formula; space group; system; functional; remark; result
ordered Sc0.25Al0.75N; Cm; -; r²SCAN; -; calculated Eg 4.26 eV
TbSmO2Te; I4mm; -; r²SCAN; -; conduction-band effective mass 2.40 m_0
Rb6Br5F; C2/m; -; r2SCAN+rVV10; -; "hole effective mass mh* at 7° from [100] 3.9 m_0; hole effective mass along b 4.2 m_0; hole effective mass at 7 degrees from the direction perpendicular to the ab plane 5.8 m_0"
VTiSc2O6; R3; T/K = 300; r2SCAN+U; -; "frequency at 50% cumulative lattice thermal conductivity for 100 nm grains 116 cm^-1; frequency at 90% cumulative lattice thermal conductivity for 100 nm grains 248 cm^-1"
Co2PbRbCl8; R-3; -; r2SCAN+U+rVV10; -; net magnetization 0.56 μB per atom
SrCa2IrO6; P21/c; -; r²SCAN; -; "convex hull distance ΔE_hull 72 meV per atom; E_coh 5.31 eV per atom; crystallographic density Dx 5.55 g/cm3; ΔHf (incl. SOC) -2.302 eV per atom"
Al4PAs2Sb; I-4; -; evGW@r2SCAN; -; calculated Eg 1.82 eV
IrInSr2O6; P21/c; -; r²SCAN; -; "conduction-band density-of-states effective mass 3.5 m_0; conduction-band effective DOS at 300 K 1.6e+20 cm⁻³; ΔE to next CB (same spin) 0.00 eV; effective hole mass 7.3 m_0; mh* (DOS) 8.1 m_0; valence band effective density of states Nv at 300 K 5.7e+20 cm⁻³"
IrNi2TlO6; R3; -; r2SCAN+U; -; "magnetic polarization J 0.21 T; spin polarization at the Fermi level 100 %"
KGeON; Pca21; at 600 K; r²SCAN; -; "frequency ω at which the normalized cumulative κL reaches 50% 61 cm^-1; frequency ω at which the normalized cumulative κL reaches 90% 353 cm^-1"
3R-TaSe2; R3m; pressure: 2 GPa; r2SCAN+D3(BJ); without LO-TO splitting; highest optical phonon frequency at Γ 258 cm^-1
CrScI6; P-31m; -; HSE06; -; calculated Eg 1.91 eV
C20H8F2Mn2O8S2; P-1; -; r2SCAN+rVV10; doubtful; harmonic mean of the directional hole effective masses 4.175 m_0
In4Pt4Dy; P63/mmc; -; r²SCAN; -; "mean net atomic charge of Dy from Bader analysis 1.74 e; mean net atomic charge of Pt from Bader analysis -1.14 e; mean net atomic charge of In from Bader analysis 0.71 e"
ZnAgSb; C2/m; -; r²SCAN; -; "unscreened Drude plasma frequency ħω_p 2.05 eV; lowest unscreened intraband plasma energy over electric-field directions 1.49 eV; energy of the lowest-lying plasmon 12.10 eV; threshold photon energy ħω_ib for interband absorption 0.30 eV; αs (opaque sample) 51 %; luminous transmittance of a 10 nm thick film 19 %"
Ge (111) on rhombohedral Al2O3 (0001); -; -; r2SCAN+rVV10; -; "interfacial work of separation 0.79 J m-2; minimum interfacial distance 1.99 angstrom; interface dipole potential 1.17 eV"
Zn2AgLa3; P4/mmm; (100) face, half a layer of La termination above AgZn2; r²SCAN; -; electron work function 3.12 eV
Y3SbSe2; Immm; -; r2SCAN+rVV10; -; formation energy per atom -1.83 eV per atom
GaScCaS4; Imma; -; r²SCAN; -; "√⟨u²⟩ per Cartesian component for Ca at 298 K 0.096 angstrom; √⟨u²⟩ per Cartesian component for Sc at 298 K 0.091 angstrom; √⟨u²⟩ per Cartesian component for Ga at 298 K 0.086 angstrom; √⟨u²⟩ per Cartesian component for S at 298 K 0.091 angstrom"
AuF; I41/amd; -; r²SCAN; -; "effective mass of electrons in the (001) plane 1.6 m_0; electron mass parallel to the c-axis 1.3 m_0"
CaRh2GaSi; I4mm; at 10 GPa; OFR2; -; electronic density of states near the Fermi level (within about 0.2 eV) 0.404 states/eV per atom
Co21Ge2B6; Fm-3m; -; r²SCAN; -; "√⟨u²⟩ per Cartesian component for Co at 298 K 0.067 angstrom; √⟨u²⟩ per Cartesian component for Ge at 298 K 0.090 angstrom; √⟨u²⟩ per Cartesian component for B at 298 K 0.072 angstrom"
RuTi3CN3; Pmm2; -; TM; -; electronic density of states near the Fermi level (within about 0.2 eV) 0.301 states/eV per atom
KIr(PO4)2; C2/m; 193Ir Mössbauer spectrum; r²SCAN; -; Ir Mössbauer isomer shift with respect to iridium metal -0.60 mm/s